DFT results

When orthorhombic Bi2NaO12Ti4Tl (Amm2) is calculated with PBEsol, the volume of the conventional unit cell (Z = 2) is 521.4 Å³ and the volume per atom is 13.03 Å³.

When TiSi2O6 (C222) is calculated with PBE, the volume of the unit cell (18 atoms) is 287.9 Å³.